Formula  Space group  Case  Theory  Remark  Result
1T-NbS2  P-3m1  +1% uniaxial strain along [11-20]  r2SCAN+D3(BJ)  -  mean strain normal to the load axis -0.198 %
SnPb3S2Se2  Cmmm  at 6 GPa  PET-MAD-S 1.6 (machine-learned potential)  without LO-TO splitting  top zone-centre optical mode 242 cm⁻¹